First-principles data

1. YZrCu2Sn2 (#187): r2SCAN+SOC density of states N(E) averaged over approximately E_F ± 0.2 eV 0.342 states/eV per atom
2. Cr2Ni3 (#139): DFT (r2SCAN) density of states N(E) averaged over approximately E_F ± 0.2 eV 1.182 states/eV per atom
3. TaWC2(11-20) (#187), film thickness 5.9 Å: r2SCAN+SOC density of states N(E) averaged over approximately E_F ± 0.2 eV 0.570 states/eV per atom
4. Mg2ZrIr3(010) (#65), film thickness 6.7 Å: r2SCAN+SOC (remark: doubtful) density of states N(E) averaged over approximately E_F ± 0.2 eV 0.684 states/eV per atom
5. TiNbMo4 (P-3m1): hybrid DFT (HSE06) density of states N(E) averaged over approximately E_F ± 0.2 eV 0.639 states/eV per atom, modulus of rigidity (Hill average) 71.06 GPa, Hill-averaged Young's modulus 193.6 GPa, single-crystal elastic constant C11 355.5 GPa, single-crystal elastic constant C12 166.3 GPa, single-crystal elastic constant C13 207.0 GPa
6. Ir3Ni (#123), at the lattice parameters of Pt3Ni: DFT-PBEsol density of states N(E) averaged over approximately E_F ± 0.2 eV 1.309 states/eV per atom, Fermi velocity averaged over the Fermi surface 3.624 10⁵ m/s
7. Nb2Ni3Co (R-3m): DFT-PBEsol density of states N(E) averaged over approximately E_F ± 0.2 eV 1.547 states/eV per atom
8. MgScPt (#63), under biaxial strain of -4.5% in the (001) plane: MN12-SX density of states N(E) averaged over approximately E_F ± 0.2 eV 0.473 states/eV per atom
9. delta-tungsten mononitride, under +6.75% shear between [0001] and [1-100]: WC density of states N(E) averaged over approximately E_F ± 0.2 eV 0.537 states/eV per atom, Fermi velocity averaged over the Fermi surface 6.458 10⁵ m/s
10. Rh5Sn (Cmmm), (010) surface, 5.8 Å film: hybrid DFT (HSE06) density of states N(E) averaged over approximately E_F ± 0.2 eV 0.983 states/eV per atom
11. NbS (niobium monosulfide) (#187), under biaxial strain of +0.75% in the (0001) plane: optB88-vdW density of states N(E) averaged over approximately E_F ± 0.2 eV 0.662 states/eV per atom, Fermi velocity averaged over the Fermi surface 5.324 10⁵ m/s, E(ε) − E(0) 1.749 meV atom⁻¹, half-trace of the in-plane stress tensor (compression negative) 2.159 GPa
12. Mo2Cr3Fe (#166), at 8 GPa: MS-B86bl density of states N(E) averaged over approximately E_F ± 0.2 eV 1.285 states/eV per atom
13. Zr4SiN5 (R-3m): DFT (r2SCAN) density of states N(E) averaged over approximately E_F ± 0.2 eV 0.341 states/eV per atom
14. W3Ir (#223): DFT-PBEsol density of states N(E) averaged over approximately E_F ± 0.2 eV 1.002 states/eV per atom, modulus of rigidity (Hill average) 144.2 GPa, Hill-averaged Young's modulus 379.3 GPa, single-crystal elastic constant C11 653.3 GPa, single-crystal elastic constant C12 184.9 GPa, single-crystal elastic constant C44 103.2 GPa
15. Fe2CoPd3(110) (#123), film thickness 11.2 Å: DFT-PBEsol density of states N(E) averaged over approximately E_F ± 0.2 eV 0.981 states/eV per atom, spin polarisation in the vicinity of the Fermi level -68.59 %, maximum atom-resolved spin moment 3.164 μ_B
16. Mg5Cd3 (#65), at the lattice parameters of Mg5Ag3: DFT (r2SCAN) density of states N(E) averaged over approximately E_F ± 0.2 eV 0.291 states/eV per atom